Simulation summary

When SrCu$_{3}$ in R$\bar{3}$m, no. 166 is calculated with r2SCAN, the E$_{f}$ is -0.06 eV/atom.
When Zr$_{2}$Ti$_{4}$Zn$_{3}$C$_{3}$ in C2/c, no. 15 is calculated with r2SCAN, the E$_{f}$ is -0.70 eV/atom.
We ran HSE06 with spin–orbit coupling on n-type carriers in Sr$_{3}$CaS$_{4}$ in Cmmm, no. 65 and found that its S at carrier concentration 1e+18 cm⁻³ and T = 900 K is -639 μV K⁻¹, its S at carrier concentration 1e+19 cm⁻³ and T = 900 K is -441 μV K⁻¹, its S at carrier concentration 1e+20 cm⁻³ and T = 900 K is -248 μV K⁻¹ and its S at carrier concentration 1e+21 cm⁻³ and T = 900 K is -92 μV K⁻¹.
We ran r2SCAN on UNi4As2 in P42/mnm (no spin) and found that its ρ is 10.73 g cm⁻³, its E$_{coh}$ per atom is 4.67 eV/atom and its electronic DOS g(E$_{F}$) is 1.372 per eV per atom.
When ThNI in P4/nmm is calculated with r²SCAN+rVV10 and r²SCAN, the position of the strongest infrared absorption band is 365 cm-1, the band strength A of the most intense IR absorption is 3008 km/mol, the total IR intensity is 3555 km/mol and the highest polar LO phonon frequency is 619 cm-1.
When EuCd in Pm$\bar{3}$m, no. 221 is calculated with r2SCAN (remark: metallic, and in good metals electrons carry most of the heat), the κ$_{e}$ at room temperature (Wiedemann–Franz, PBEsol) is 37 W/m-K, the ratio of bulk modulus to shear modulus is 1.61, the longitudinal wave velocity is 2.91 km s⁻¹, the transverse acoustic velocity is 1.70 km s⁻¹, the average acoustic velocity is 1.88 km s⁻¹, the T$_{D}$ is 181 K and the glass limit of κ$_{lat}$ is 0.37 W/m-K.
We ran HSE06 on substitutional Mg on the Sc site in YSc$_{3}$O$_{6}$ in Ia$\bar{3}$, no. 206 and found that its trap level E$_{t}$ − E$_{v}$ (1+/1−) is 1.06 eV and its trap depth E$_{c}$ − E$_{t}$ (1+/1−) is 4.37 eV.
When C$_{11}$H$_{15}$BO$_{3}$ in P$\bar{1}$, no. 2 is calculated with r²SCAN+rVV10 shifted to the HSE06 gap, the n (λ = 589 nm, E at 36° to c) is 1.57, the refractive index at 589 nm for light polarized at 38° to a is 1.80 and the refractive index at 589 nm for light polarized at 52° to a is 1.83.
We ran r²SCAN shifted to the HSE06 gap on Bi$_{2}$Cu$_{2}$ZrO$_{4}$S$_{2}$ in I4/mmm, no. 139 and found that its static refractive index n(0) is 2.95, its high-frequency dielectric constant is 8.70, its optical constant n at 589 nm is 3.34, its long-wavelength refractive-index anisotropy is 0.025, its birefringence at 589 nm is 0.017 and its direct-transition absorption onset at α = 1 × 10⁴ cm⁻¹ is 1.69 eV.
We ran HSE06 on Fe$_{2}$Al$_{4}$Si$_{5}$O$_{18}$ in Cccm, no. 66 and found that its calculated minimum vertical gap between the valence and conduction bands is 4.16 eV.
When Y$_{6}$Pd$_{13}$Ga$_{4}$ in Im$\bar{3}$m, no. 229 is calculated with r2SCAN, the Drude plasma frequency is 2.84 eV, the RMS Fermi velocity is 3.70 ×10⁵ m/s and the product of electrical resistivity ρ and carrier mean free path λ is 25.3 ×10⁻¹⁶ Ω m².
When NiWO4 in P2/c is calculated with r²SCAN+U, the ρ is 7.91 g cm⁻³.